{"compound": "AlCu2GaO4", "space_group": "#58", "method": "CHGNet 0.3.0 (machine-learned potential)", "unit-cell volume [Å³]": 172.4, "number of atoms in the cell": 16}
{"compound": "CuZr", "space_group": "#65", "method": "BEEF-vdW", "remark": "doubtful: it relaxed to a cell whose proportions differ from the given one's by over 8%", "volume of the conventional unit cell [Å³]": 141.5, "number of atoms in the cell": 8, "volume per atom [Å³]": 17.69}
{"compound": "LaSnZn", "space_group": "#194", "method": "DFT (PBEsol)", "unit cell volume (6 atoms) [Å³]": 151.9}
{"compound": "CY3", "space_group": "#164", "method": "rev-vdW-DF2", "cell volume (4 atoms) [Å³]": 99.76}
{"compound": "HfNi3Be2", "space_group": "P6/mmm", "method": "r2SCAN meta-GGA", "unit cell volume (Z = 1) [Å³]": 67.20}
{"compound": "Zr3Nb2Sn2Si", "space_group": "Fmm2", "method": "r2SCAN meta-GGA", "unit cell volume (Z = 8) [Å³]": 1274}
{"compound": "O5TiW", "space_group": "#38", "method": "PET-OMat-S (machine-learned potential)", "unit cell volume (14 atoms) [Å³]": 188.3}
{"compound": "LiCo2Sn", "space_group": "Fm-3m", "method": "MACE-MPA-0 (machine-learned potential)", "unit cell volume (Z = 4) [Å³]": 211.7, "volume per atom [Å³]": 13.23}
{"compound": "Ni3Pt4Ga", "space_group": "I4/mmm", "method": "r2SCAN meta-GGA", "volume of the conventional unit cell [Å³]": 215.0, "number of formula units Z": 2}
{"compound": "alpha-CNa2O3", "method": "r²SCAN+rVV10", "unit cell volume [Å³]": 140.6, "number of formula units Z": 2}
{"compound": "Nb3GaC", "space_group": "Cmcm", "method": "r2SCAN meta-GGA", "cell volume [Å³]": 297.4, "number of formula units Z": 4}
{"compound": "Al4N2PAs", "space_group": "Pmm2", "method": "rev-vdW-DF2", "unit-cell volume [Å³]": 157.2, "number of formula units Z": 1}
{"compound": "AlInN2", "space_group": "#115", "method": "MACE-MPA-0+D3(BJ) (machine-learned potential)", "volume of the conventional unit cell [Å³]": 50.67, "number of formula units Z": 1}
{"compound": "MgPb2Te4Zn", "space_group": "#47", "method": "r2SCAN meta-GGA", "cell volume [Å³]": 243.0, "number of formula units Z": 1}
{"compound": "TlGaTe2", "space_group": "I4/mcm", "method": "DFT (PBE)", "unit cell volume [Å³]": 514.2, "number of atoms in the cell": 16}
{"compound": "rock salt CTi", "space_group": "#225", "method": "LAK", "unit-cell volume (Z = 4) [Å³]": 82.48}
{"compound": "fcc Ar", "space_group": "Fm-3m", "method": "DFT-LDA", "cell volume V (4 atoms) [Å³]": 120.4}
{"compound": "Ag3Zn2Ga", "space_group": "P21/m", "method": "r2SCAN meta-GGA", "volume of the unit cell (Z = 2) [Å³]": 191.8}
{"compound": "AuF4Tl", "space_group": "#140", "method": "r²SCAN+rVV10", "cell volume [Å³]": 423.6, "number of atoms in the cell": 24, "volume per atom [Å³]": 17.65}
{"compound": "CdNiO4Sn", "space_group": "#74", "method": "r2SCAN meta-GGA", "cell volume (28 atoms) [Å³]": 351.1}
{"compound": "AsAuTe", "space_group": "#12", "method": "MACE-MPA-0 (machine-learned potential)", "volume of the unit cell (Z = 4) [Å³]": 306.3}
{"compound": "As4InLa2Rh3", "space_group": "#115", "method": "r2SCAN meta-GGA", "cell volume (Z = 1) [Å³]": 198.7, "volume per atom [Å³]": 19.87}
{"compound": "AlCa7O48Sr16TaW7", "space_group": "#1", "method": "r²SCANh", "cell volume V [Å³]": 1082, "number of formula units Z": 1}
{"compound": "C2Ga2Ti5Zr", "space_group": "#38", "method": "r2SCAN meta-GGA", "conventional cell volume [Å³]": 293.3, "number of formula units Z": 2}
{"compound": "CaBaTi2O6", "space_group": "P4/mmm", "method": "PBEsol+U", "cell volume (10 atoms) [Å³]": 121.7}
{"compound": "alpha-BW", "method": "r2SCAN meta-GGA", "cell volume [Å³]": 165.4, "number of formula units Z": 8}
{"compound": "As4Ca2CuNi3", "space_group": "#115", "method": "r2SCAN meta-GGA", "conventional cell volume [Å³]": 164.7, "number of atoms in the cell": 10}
{"compound": "AlBN2", "space_group": "#187", "method": "DFT-LDA", "volume of the conventional unit cell [Å³]": 43.43, "number of formula units Z": 1, "volume per atom [Å³]": 10.86}
{"compound": "K2O7W2", "space_group": "#18", "method": "r2SCAN meta-GGA", "volume of the conventional unit cell (22 atoms) [Å³]": 320.3}
{"compound": "MgTe", "space_group": "R3m", "method": "r²SCAN+rVV10", "unit-cell volume (hexagonal axes) [Å³]": 518.0, "number of atoms in the cell": 18}
{"compound": "AlB4Ga", "space_group": "#71", "method": "SevenNet-l3i5 (machine-learned potential)", "volume of the conventional unit cell (12 atoms) [Å³]": 108.1}
{"compound": "SeSi2", "space_group": "#63", "method": "optB86b-vdW", "cell volume (Z = 4) [Å³]": 274.8}